Calculated properties

Pd1 Sb3 Zr2 (P-4m2), +3% biaxial strain in the (001) plane, other dimensions held | DFT (PBEsol) | electronic DOS in a window of about ±0.2 eV centered on the Fermi energy 0.568 states/eV per atom | strain energy E_s 28.50 meV atom⁻¹ | average in-plane normal stress (+ tensile, − compressive) 6.537 GPa